DFT (PBEsol) gives tetragonal SrCu₂SiS₄ (I-42m) a B0 of 66 GPa. r2SCAN+rVV10 and r2SCAN predicts that tetragonal Al₂BiP (aluminum bismuth phosphide) (I-42d) has a hole Fröhlich coupling constant of 0.186, a h⁺ polaron binding energy of 8.7 meV and an average ħω_LO of 47 meV.